Computed values

When V3SnC2 [P63/mmc] is calculated with r2SCAN+rVV10, the formation energy is -0.49 eV per atom. We ran DFT (r2SCAN) on Ba$_{3}$CaMg$_{5}$Bi$_{6}$ [Cm, #8] and found that its formation energy is -0.85 eV per atom. We ran r2SCAN+rVV10 on C$_{13}$H$_{20}$O$_{3}$ [P$\bar{1}$, #2] and found that its formation energy is -0.28 eV per atom. When InLa₂MnS₅ [Cmc2₁, no. 36] is calculated with DFT (r2SCAN), the formation energy is -1.70 eV per atom. When Ge8Se7S [P-1] is calculated with r2SCAN+rVV10, the formation energy is -0.22 eV per atom. When PtAu$_{2}$O$_{5}$ [P2/m, #10] is calculated with DFT (r2SCAN), the formation energy is -0.08 eV per atom. We ran HSE06+D3 on Ti$_{2}$SeS$_{2}$ [C2/m, #12] and found that its formation energy is -1.55 eV per atom. We ran DFT (r2SCAN) on W₂MnMgO₈ [#3] (1/1 SL) (remark: not the ground state) and found that its formation energy is -2.48 eV per atom. We ran r2SCAN+D3 on La$_{2}$Ti$_{2}$O$_{7}$ [P2$_{1}$, #4] and found that its formation energy is -3.67 eV per atom. We ran PET-OMAD-S (machine-learned potential) on In$_{2}$AlP$_{2}$As [I$\bar{4}$m2, #119] and found that its formation energy is -0.30 eV per atom. When Sr2Pd2Zn [Immm] is calculated with DFT (r2SCAN), the formation energy is -0.61 eV per atom. When Fe$_{4}$RhPd$_{5}$ [C2/m, #12] is calculated with DFT (r2SCAN), the formation energy is -0.12 eV per atom. When Rb$_{2}$AuGaCl$_{6}$ [P1, #1] is calculated with r2SCAN+rVV10, the formation energy is -1.58 eV per atom. When Sc$_{4}$GeS$_{2}$ [Cmcm, #63] is calculated with r2SCAN+rVV10, the formation energy is -1.56 eV per atom. When MgSi4C4O [P3m1] is calculated with r2SCAN+rVV10, the formation energy is -0.84 eV per atom. We ran DFT (r2SCAN) on Y3RuSn3 [C2/m] and found that its formation energy is -0.73 eV per atom. We ran hybrid DFT (HSE06) on SrAg$_{2}$SiS$_{3}$Se [P1, #1] and found that its formation energy is -0.95 eV per atom. When Y$_{5}$Co$_{2}$Te [I4/mcm, #140] is calculated with DFT (r2SCAN), the formation energy is -0.41 eV per atom. We ran PET-OMat-S (machine-learned potential) on TiRu4Al3 [P4/mmm] and found that its formation energy is -0.70 eV per atom. When ZrPt$_{2}$Ge$_{3}$ [Pm, #6] is calculated with r2SCAN+SOC (remark: doubtful: it includes the strain energy of another functional's geometry), the formation energy is -0.38 eV per atom. When SrMgZnAl2 [Imm2] is calculated with TPSS, the formation energy is -0.18 eV per atom. We ran hybrid DFT (HSE06) on Be3Hg3SeTe5 [P3m1] and found that its formation energy is -0.32 eV per atom. We ran optB88-vdW on VCuSn$_{2}$ [P4/mmm, #123] (remark: not the ground state; doubtful) and found that its formation energy is 0.31 eV per atom. We ran DFT (r2SCAN) on Na$_{2}$SrGeS$_{4}$ [R3c, #161] and found that its formation energy is -1.39 eV per atom. When Ta$_{3}$NbMo$_{4}$ [P4/mmm, #123] is calculated with mBEEF, the formation energy is -0.19 eV per atom. When PbLu2Se4 [Pnma] is calculated with hybrid DFT (HSE06), the formation energy is -1.63 eV per atom. When Sc3MnAl3Ge2 [P-62m] is calculated with DFT (r2SCAN), the formation energy is -0.67 eV per atom. We ran LAK on In2NbSbO8 [P2] and found that its formation energy is -2.24 eV per atom. When SnCdGe$_{2}$As$_{4}$ [P1, #1] is calculated with BEEF-vdW (remark: doubtful: it includes the strain energy of another functional's geometry), the formation energy is 0.04 eV per atom. We ran DFT (r2SCAN) on Hf$_{4}$Ti$_{2}$SiGe$_{3}$ [Cm, #8] and found that its formation energy is -0.65 eV per atom. We ran r2SCAN+U on FeSiO$_{4}$ [Cmcm, #63] and found that its formation energy is -2.02 eV per atom. When Ba$_{4}$AgCu$_{3}$S$_{4}$F$_{4}$ [P$\bar{4}$2m, #111] is calculated with hybrid DFT (HSE06), the formation energy is -2.21 eV per atom.